cubic Pa$_3$U (No. 221) by GGA-PBE -> volume of the conventional unit cell (Z = 1) 98.00 Å³, volume per atom 24.50 Å³
hexagonal Ta$_4$TiVN$_6$ (No. 174) by r²SCAN -> cell volume (12 atoms) 130.1 Å³
orthorhombic PtPb$_4$ (No. 68) by GGA-PBEsol -> volume of the conventional unit cell 536.6 Å³, number of atoms in the cell 20
hexagonal BC$_3$ (No. 191) by r2SCAN+rVV10 -> unit cell volume 84.64 Å³, number of atoms in the cell 8
FeB-type TiSi (Pnma) by DFT-LDA -> cell volume (8 atoms) 113.7 Å³, volume per atom 14.21 Å³
triclinic Bi$_3$O$_2$(PO$_4$)$_2$ (No. 2) by r²SCAN -> unit cell volume (30 atoms) 414.3 Å³
rhombohedral NaTlPdF$_6$ (No. 146) by r²SCAN -> unit-cell volume (hexagonal axes) 420.7 Å³, number of formula units Z 3
Ba4BiAsO (I4mm) by r²SCAN -> volume of the conventional unit cell 500.5 Å³, number of formula units Z 2
orthorhombic MnZn$_2$As$_2$ (No. 25) by r2SCAN+rVV10 -> volume of the conventional unit cell (Z = 2) 199.6 Å³
tetragonal Cd$_3$SSe$_2$ (No. 119) by GGA-PBEsol -> conventional cell volume (12 atoms) 323.2 Å³, volume per atom 26.93 Å³
rhombohedral Cs$_4$ZrSnI$_{12}$ (No. 166) by PET-MAD-S 1.6+D3(BJ) (machine-learned potential) -> unit cell volume (hexagonal axes) 2318 Å³, number of formula units Z 3, volume per atom 42.93 Å³
cubic ScRh$_3$B (No. 221) by r²SCAN -> unit cell volume (Z = 1) 68.50 Å³
MgSSe4TeZn5 (No. 8) by MACE-MPA-0+D3(BJ) (machine-learned potential) -> unit-cell volume (24 atoms) 569.2 Å³, volume per atom 23.72 Å³
L10 NiZn (No. 123) by GGA-PBE -> unit cell volume 24.09 Å³, number of formula units Z 1
monoclinic BaSrGeS$_4$ (No. 11) by r²SCAN -> unit cell volume (14 atoms) 375.3 Å³, volume per atom 26.81 Å³
orthorhombic FeNi$_3$ (No. 65) by r²SCAN -> unit cell volume 86.88 Å³, number of atoms in the cell 8, volume per atom 10.86 Å³
tetragonal SrCrSb (No. 129) by HSE -> unit cell volume (6 atoms) 167.6 Å³
trigonal ordered AlP$_{0.5}$As$_{0.5}$ (No. 156) by DFT-LDA -> volume of the conventional unit cell 253.7 Å³, number of atoms in the cell 12
rhombohedral PbHgO$_2$ (No. 166) by SevenNet-l3i5 (machine-learned potential) -> unit cell volume (hexagonal axes, 12 atoms) 263.5 Å³
orthorhombic SnPbGe$_2$ (No. 25) by GGA-PBEsol -> unit cell volume (Z = 1) 120.1 Å³
monoclinic Sr$_2$BiTaO$_6$ (No. 12) by SCAN -> conventional cell volume 294.9 Å³, number of atoms in the cell 20, volume per atom 14.74 Å³
Ta5Cu (Cmmm) by PET-OMat-S (machine-learned potential) -> cell volume V 207.6 Å³, number of formula units Z 2, volume per atom 17.30 Å³
cubic Sc$_2$PdAg (No. 225) by BEEF-vdW -> volume of the conventional unit cell 311.9 Å³, number of formula units Z 4, volume per atom 19.49 Å³
L12 ZnPt$_3$ by GGA-PBEsol -> cell volume (Z = 1) 58.16 Å³